crystal  space group  theory  abs. cross section per particle volume (small sphere in water, 400–700 nm) [μm²/μm³]  abs. cross section per particle volume (small sphere in water, 700–1350 nm) [μm²/μm³]
La₂PdPt₃Ge₄  P4̄m2  DFT (r2SCAN)  22  6.6